Simulation summary

When cubic CaLaPdZn in F-43m is calculated with r²SCAN, the cell volume V (Z = 4) is 386.6 Å³ and the volume per atom is 24.16 Å³.

When B2 LaHg is calculated with r²SCAN, the cell volume V is 59.73 Å³ and the number of atoms in the cell is 2.

When Li2ZrO3 in Cmmm is calculated with r²SCAN (remark: doubtful: the cell isn't fully relaxed), the cell volume V (Z = 2) is 128.8 Å³ and the volume per atom is 10.73 Å³.

When cubic Sc4MgCdS8 in F-43m is calculated with r²SCAN, the unit cell volume (56 atoms) is 1235 Å³ and the volume per atom is 22.05 Å³.

We ran PBEsol on orthorhombic Ca2GaSn in Amm2 and found that its conventional cell volume is 220.4 Å³ and its number of atoms in the cell is 8.

When orthorhombic Li4ZrO4 in Cmcm is calculated with PBEsol, the volume of the unit cell (Z = 4) is 381.2 Å³.

We ran r²SCAN on orthorhombic ZrTaGa in Imma and found that its unit cell volume is 225.2 Å³, its number of atoms in the cell is 12 and its volume per atom is 18.77 Å³.

When orthorhombic Ga3PAsSb in Imm2 is calculated with r²SCAN, the unit-cell volume (Z = 2) is 285.4 Å³ and the volume per atom is 23.78 Å³.